Simulation summary

Calculations on RuCuPt3Al2 (I4mm) with DFT (PBEsol) yield a unit cell volume (14 atoms) of 198.6 Å³. Calculations on Ba₃Rh₄Zn₂ intermetallic (No. 12) with r2SCAN meta-GGA yield a unit cell volume (18 atoms) of 430.2 Å³ and a volume per atom of 23.90 Å³.